Simulation summary

Crystal	Symmetry	System	Theory	Remark	Result
AlC$_{2}$Ta$_{2}$Ti	P6$_{3}$/mmc, No. 194	neutral tantalum monovacancy, 48-atom cell	r²SCAN	-	average outward movement of the atoms coordinating the defect site 0.009 Å; greatest distance moved by any host atom 0.082 Å
BaBi$_{2}$MgSr	Cmc2$_{1}$, No. 36	-	HSE06 with spin–orbit coupling	-	300 K conductivity-to-relaxation-time ratio (undoped) 0.0020 ×10¹⁸ per Ω m s; 600 K conductivity-to-relaxation-time ratio (undoped) 0.12 ×10¹⁸ per Ω m s; 900 K conductivity-to-relaxation-time ratio (undoped) 0.61 ×10¹⁸ per Ω m s
KMgO$_{2}$Rb	I4mm, No. 107	-	r²SCAN	doubtful	lattice constant c 14.16 Å
HfMoN$_{2}$	Pnma, No. 62	-	r²SCAN	-	interband part of Im ε(ω) at a photon energy of 3 eV 14; interband part of Im ε(ω) at a photon energy of 5 eV 7.3